Computed values

formula, symmetry, theory, result
ZnPd2RuSc4, R-3m, r2SCAN+rVV10, "cell volume V (hexagonal axes, Z = 3) 417.6 Å³"
CrF3, Pm-3m, r2SCAN-L, conventional cell volume (Z = 1) 35.36 Å³; volume per atom 8.839 Å³
Mg3Zn5S8, P3m1, PET-OMat-S (machine-learned potential), unit-cell volume 340.1 Å³; number of formula units Z 1; volume per atom 21.26 Å³
C13H10F3NO2, P-1, r2SCAN+rVV10, cell volume 519.7 Å³; number of formula units Z 2; volume per atom 8.960 Å³